Simulation summary

K2PtTeSe in C2/m | MS-PBEl | V/N 31.4 A^3/atom
TcCa₂C₂ in Pnma | DFT (PBEsol) | E_f 0.02 eV atom⁻¹